When C$_{8}$H$_{16}$O$_{4}$ in I4, #79 is calculated with r2SCAN+rVV10, the E above hull is 154 meV/atom, the cohesive energy of the solid is 4.34 eV atom⁻¹ and the density ρ is 1.38 g/cc.

When a (10$\bar{1}$0) slab of Zr$_{3}$Pt$_{2}$PdZn$_{3}$ intermetallic in P$\bar{6}$2m, #189 (6.2 Å thick layer) is calculated with r²SCAN, the vacuum work function is 3.8 eV.

We ran GGA-PBEsol on scandium at the copper position in anti-ReO3 Cu$_{3}$N (site fraction 1/24) (remark: doubtful) and found that its substitution energy is -1.2 eV.

We ran r²SCAN on Hf$_{5}$CoSn$_{3}$ intermetallic in P6$_{3}$/mcm, #193 and found that its total magnetic moment per atom is 0.1 Bohr magnetons per atom.

When CuScSe$_{2}$ (copper scandium selenide) in C2/m, #12 is calculated with r²SCAN, the enthalpy of formation is -1.3 eV atom⁻¹.

We ran r2SCAN with spin–orbit coupling on holes in BaGaGeH in P3m1 (remark: The undoped crystal's own electrons and holes change the coefficient by 10 μV/K or more up to 10¹⁸ per cm³ at 600 K and up to 10¹⁹ at 900 K, and the second set's often at heavier doping and lower temperature too. Those values, of which some even have their sign reversed, hang on the gap, and on giving electrons and holes the same relaxation time. r2SCAN usually makes a gap too narrow. HSE06 gives these bands a gap of 0.81 eV) and found that its maximum power factor divided by relaxation time at 300 K with a Seebeck coefficient magnitude of at least 100 μV/K is 5.5 ×10¹⁰ W/(m K² s) and its maximum power factor divided by relaxation time at 600 K with a Seebeck coefficient magnitude of at least 100 μV/K is 32 ×10¹⁰ W/(m K² s).

We ran r²SCAN on ScZn$_{2}$Al$_{2}$ intermetallic in I4/mmm, #139 and found that its 11 component of the elastic stiffness tensor in Voigt notation is 151 GPa, its 12 component of the elastic stiffness tensor in Voigt notation is 64.6 GPa, its 13 component of the elastic stiffness tensor in Voigt notation is 52.9 GPa, its 33 component of the elastic stiffness tensor in Voigt notation is 182 GPa, its 44 component of the elastic stiffness tensor in Voigt notation is 56.8 GPa and its 66 component of the elastic stiffness tensor in Voigt notation is 65.5 GPa.

When ScIn2N3 in P-3m1 is calculated with GGA-PBEsol (remark: doubtful), the static relative permittivity is 40.

When C$_{4}$H$_{6}$ClLiN$_{2}$ in Pca2$_{1}$, #29 is calculated with r2SCAN+rVV10, the mean Bader atomic volume of lithium is 3.3 Å³, the mean Bader atomic volume of carbon is 10.8 Å³, the mean Bader atomic volume of nitrogen is 23.2 Å³, the mean Bader atomic volume of hydrogen is 6.0 Å³ and the mean Bader atomic volume of chlorine is 34.9 Å³.

We ran HSE06 with spin–orbit coupling on electrons in rhombohedral Al4C3 in R-3m and found that its highest power factor normalised by the relaxation time at 300 K is 18 ×10¹⁰ W/(m K² s), its highest power factor normalised by the relaxation time at 600 K is 44 ×10¹⁰ W/(m K² s) and its highest power factor normalised by the relaxation time at 900 K is 67 ×10¹⁰ W/(m K² s).

We ran r2SCAN+rVV10 on CuCdAl3Sb4 in P-43m and found that its average volume per atom is 27 A^3/atom.

We ran r²SCAN on Na$_{15}$Sn$_{4}$ intermetallic in I$\bar{4}$3d, #220 and found that its shear modulus is 8.9 GPa, its E-modulus is 22.5 GPa, its ν is 0.27, its density ρ is 2.44 g/cc, its bulk modulus −V(∂P/∂V) is 16.2 GPa and its universal anisotropic index is 0.46.

We ran r²SCAN on a (001) slab of Sr$_{2}$Ni$_{4}$InSb$_{3}$ (strontium nickel indium antimonide) in P$\bar{4}$m2, #115 (top layer Sr, then Sb) and found that its vacuum work function is 2.2 eV.

When ZnWN$_{2}$ (zinc tungsten nitride) in P6$_{3}$/mmc, #194 is calculated with HSE06 with spin–orbit coupling, the σ$_{a}$/τ (undoped, 600 K) is 0.00073 ×10¹⁸ per Ω m s, the σ$_{a}$/τ (undoped, 900 K) is 0.028 ×10¹⁸ per Ω m s, the undoped electrical conductivity over relaxation time along the c axis at 600 K is 0.00085 ×10¹⁸ per Ω m s and the undoped electrical conductivity over relaxation time along the c axis at 900 K is 0.033 ×10¹⁸ per Ω m s.

We ran GGA-PBEsol on In3Al2PSb4 in R3m (+2% biaxial strain in the (0001) plane) (remark: without LO-TO splitting) and found that its top zone-centre optical mode is 407 cm^-1.

When HfVO$_{4}$ (hafnium vanadium oxide) in C2/m, #12 is calculated with PBEsol+DMFT at 600 K, the magnetic-ion PDOS normalized to the total DOS at the poorer DMFT gap edge (0 when the gap is absent or determined by a wide band) is 80 %.

As measured, BAs (F-43m) has a smallest direct gap of 4.12 eV (298 K, ellipsometry). When cubic BAs in F$\bar{4}$3m, #216 is calculated with HISS, the computed minimum direct energy gap is 4.581 eV.

We ran r²SCAN on CaLa2Pd2 in P4/mbm and found that its ρ × λ (worst axis) is 19.2 ×10⁻¹⁶ Ω m².

We ran r²SCAN on Pb$_{2}$YSbO$_{6}$ in C2/c, #15 and found that its E above hull is 12 meV/atom, its cohesive energy of the solid is 5.00 eV atom⁻¹, its density ρ is 8.28 g/cc and its DFT+SOC formation energy is -2.002 eV atom⁻¹.

When TiAg intermetallic in Pm$\bar{3}$m, #221 is calculated with rev-vdW-DF2, the bulk modulus is 117 GPa.

We ran HSE on a neutral arsenic-on-gallium antisite (next to 3 As and 1 Sb) in InGaAsSb in P1, #1 (supercell of 32 atoms) and found that its computed width of the largest electronic gap close to E$_{F}$ is 0.814 eV and its computed energy gap between occupied and unoccupied states is 0.814 eV.

We ran HSE06 with spin–orbit coupling on the Al$_{x}$Ga$_{1-x}$Sb (x = 0.8125)/InAs$_{1-x}$Sb$_{x}$ (x = 0.1875) heterojunction, coherently strained to (001)-oriented InAs$_{0.8125}$Sb$_{0.1875}$ and found that its conduction band discontinuity ΔE$_{c}$ (positive if higher in InAs$_{0.8125}$Sb$_{0.1875}$) is -1.379 eV, its valence band discontinuity ΔE$_{v}$ (positive if higher in Al$_{0.8125}$Ga$_{0.1875}$Sb) is 0.064 eV, its computed band gap of Al$_{0.8125}$Ga$_{0.1875}$Sb is 1.423 eV and its computed band gap of InAs$_{0.8125}$Sb$_{0.1875}$ is 0.109 eV.

When holes in tetragonal SrZrO3 in I4/mcm is calculated with r2SCAN with spin–orbit coupling, the Seebeck coefficient at 300 K and a carrier concentration of 1e+18 cm⁻³ is 749 μV/K, the Seebeck coefficient at 300 K and a carrier concentration of 1e+19 cm⁻³ is 551 μV/K, the Seebeck coefficient at 300 K and a carrier concentration of 1e+20 cm⁻³ is 354 μV/K and the Seebeck coefficient at 300 K and a carrier concentration of 1e+21 cm⁻³ is 172 μV/K.

When FePt$_{3}$Ni$_{3}$ intermetallic in R3m, #160 is calculated with BEEF-vdW (remark: doubtful: it includes the strain energy of another functional's geometry), the enthalpy of formation is 0.0 eV atom⁻¹.

When K$_{3}$Tl$_{3}$CaI$_{8}$ (potassium thallium calcium iodide) in R$\bar{3}$m, #166 is calculated with r2SCAN+rVV10, the avg. Bader charge (K) is 0.83 e, the avg. Bader charge (Tl) is 0.60 e, the avg. Bader charge (Ca) is 1.53 e and the avg. Bader charge (I) is -0.73 e.

We ran r²SCAN on CaMg$_{4}$Pt$_{2}$ intermetallic in P4$_{2}$/mnm, #136 and found that its avg. Bader charge (Ca) is 1.43 e, its avg. Bader charge (Mg) is 1.43 e and its avg. Bader charge (Pt) is -3.57 e.

When zinc metaborate in I-4, #82 (spin-paired calculation) is calculated with r2SCAN+U, the average volume per atom is 8 A^3/atom.

When Bi$_{2}$Sb$_{4}$O$_{8}$BrCl in I4/mmm, #139 is calculated with SevenNet-l3i5 (machine-learned potential), the bulk modulus is 54 GPa.

When Ca$_{3}$Pt$_{7}$Al$_{2}$ intermetallic in R$\bar{3}$m, #166 is calculated with r²SCAN, the optical dielectric constant (real part, 633 nm) is -3.6 and the imaginary relative permittivity (2nk) at 633 nm is 20.

When ScIrCuAl intermetallic in F$\bar{4}$3m, #216 is calculated with r²SCAN, the mean Bader atomic volume of scandium is 9.5 Å³, the mean Bader atomic volume of iridium is 27.6 Å³, the mean Bader atomic volume of copper is 15.2 Å³ and the mean Bader atomic volume of aluminum is 7.5 Å³.

We ran r²SCAN on V$_{5}$MnFe$_{6}$ intermetallic in Cmmm, #65 and found that its avg. Bader charge (V) is 0.82 e, its avg. Bader charge (Mn) is 0.13 e and its avg. Bader charge (Fe) is -0.70 e.

We ran r²SCAN on Ca8Pt2Au3 in Cmmm and found that its reflectance at 450 nm is 54 %, its reflectance at 550 nm is 66 %, its reflectance at 633 nm is 70 % and its reflectance at 650 nm is 70 %.